Calculated properties

Task: estimate the r2SCAN result for ScNiIn5 (space group No. 123).
Answer: small-sphere absorption in water over the 400–700 nm range 11 μm²/μm³ and small-sphere absorption in water over the 700–1350 nm range 4.3 μm²/μm³

Q: What does r2SCAN give for MoNiP2 (space group No. 194)?
A: The small-sphere absorption in water over the 400–700 nm range is 11 μm²/μm³ and the small-sphere absorption in water over the 700–1350 nm range is 5.0 μm²/μm³.